Simulation summary

Sc6SbAs2Se3 (C2/m, No. 12) was studied in BEEF-vdW, where its unit cell volume (Z = 2) equals 519.0 Å³.
Within r2SCAN+U, NaSr3FeO6 (R-3c) is found to have a unit cell volume (hexagonal axes) of 889.7 Å³, a number of formula units Z of 6 and a volume per atom of 13.48 Å³.
Within PBEsol, ScAg2 (I4/mmm, No. 139) is found to have a unit cell volume (Z = 2) of 108.0 Å³.
ScWF6 (Fm-3m) was studied in LDA, where its unit cell volume equals 511.9 Å³ and its number of atoms in the cell equals 32.
In3IrO (R-3c) was studied in r²SCAN, where its unit cell volume (hexagonal axes) equals 531.7 Å³ and its number of formula units Z equals 6.
C13H12N2O2 (P-1, No. 2) was studied in rVV10, where its unit cell volume (Z = 2) equals 528.7 Å³ and its volume per atom equals 9.115 Å³.
Ca2CoMnO5 (Pnma, No. 62) was studied in r2SCAN+U, where its unit cell volume equals 436.7 Å³, its number of atoms in the cell equals 36 and its volume per atom equals 12.13 Å³.
MoIr (Cmmm, No. 65) was studied in r2SCAN+SOC, where its unit cell volume (8 atoms) equals 119.4 Å³ and its volume per atom equals 14.92 Å³.
Within LAK, NaCrSi2O6 pyroxene is found to have a unit cell volume (40 atoms) of 423.6 Å³.
Within LDA, monoclinic Ba2BiSbO6 is found to have a unit cell volume of 308.4 Å³ and a number of atoms in the cell of 20.
BaSi (Cmcm, No. 63) was studied in LDA, where its unit cell volume (Z = 4) equals 234.6 Å³.
Within WC, PdSbF6 (Fm-3m, No. 225) is found to have a unit cell volume of 581.9 Å³ and a number of formula units Z of 4.
Within r²SCAN, Ba2YAu5S6 (C2/m, No. 12) is found to have a unit cell volume of 660.8 Å³ and a number of atoms in the cell of 28.
Within r2SCAN+rVV10, La8AsSe3S4 (R-3m) is found to have a unit cell volume (hexagonal axes) of 1287 Å³ and a number of formula units Z of 3.
Within GFN1-xTB (tight binding), GeC (P3m1, No. 156) is found to have a unit cell volume of 248.5 Å³ and a number of atoms in the cell of 20.
Within PBEsol, CuAlTe2 (P3m1) is found to have a unit cell volume of 108.0 Å³ and a number of formula units Z of 1.
Within PET-OMAD-S (machine-learned potential), hcp Cd (P6_3/mmc, No. 194) is found to have a unit cell volume of 41.95 Å³ and a number of atoms in the cell of 2.
Ti2Mo2S5Se3 (P3m1, No. 156) was studied in GFN1-xTB (tight binding) (remark: doubtful: it relaxed to a cell whose proportions differ from the given one's by over 8%), where its unit cell volume equals 220.1 Å³ and its number of formula units Z equals 1.
Within r²SCAN, La2Ag2In (Cmmm, No. 65) is found to have a unit cell volume of 267.3 Å³ and a number of atoms in the cell of 10.
Within revPBE, Pb2CGe (R3m) is found to have a unit cell volume (hexagonal axes, 12 atoms) of 319.0 Å³.
ScCu2InO4 (C2/m) was studied in PBEsol+U, where its unit cell volume equals 213.2 Å³ and its number of atoms in the cell equals 16.
K3BiNb2O9 (P4mm, No. 99) was studied in PBE, where its unit cell volume (Z = 1) equals 207.5 Å³.
Within r²SCAN, Mn15FeV4N20 (P-4, No. 81) is found to have a unit cell volume of 449.6 Å³ and a number of formula units Z of 1.
Within r²SCAN, SrInN (P4/nmm) is found to have a unit cell volume (6 atoms) of 125.1 Å³ and a volume per atom of 20.85 Å³.